Calculated properties

* Mn2CrTaO6 (space group R3, No. 146): HSE06 hybrid DFT largest magnitude of the magnetisation integrated over one Mn-centred atomic sphere 4.18 μB, largest magnitude of the magnetisation integrated over one Cr-centred atomic sphere 2.44 μB
* Cr2Te4O11 (space group P21/c, No. 14): HSE06 hybrid DFT largest magnitude of the magnetisation integrated over one Cr-centred atomic sphere 2.43 μB